Benchmark for rock-salt TaC (Fm-3m)

Electron-phonon coupling: calculated: DFT (r2SCAN) 0.978; PBEsol+SOC 0.77; linear response in PBEsol 0.75; Eliashberg theory (on r²SCAN's linear response, with PBEsol's spin-orbit correction) 0.98; DFT (PBEsol) 0.763; linear response in r²SCAN 0.96 | experiment: 0.62
Cohesive energy: calculated: r²SCAN+rVV10 8.75 eV/atom; the RPA on formation and cohesion (on r²SCAN's orbitals) 8.31 eV/atom; DFT (PBE) 8.59 eV/atom; DFT (r2SCAN) 8.47 eV/atom; RPA, on the r²SCAN structure 8.31 eV/atom | experiment: 8.485 eV per atom (NaCl-type)
Heat capacity at 300 K: calculated: DFT-LDA 37.16 J/(K mol TaC); DFT (PBEsol) 37.28 J/(K mol TaC); r²SCAN, quasi-harmonic to first order, at constant pressure, with the electrons' part, if any 38 J/(K mol TaC); DFT (r2SCAN) 38 J/(K mol TaC); DFT (PBE) 38.04 J/(K mol TaC); PET-OMAD-S (machine-learned potential) 37.08 J/(K mol TaC) | experiment: 36.8 J/(mol K) (heat capacity, 298.15 K); 36.6 J/(mol K) (heat capacity, cubic)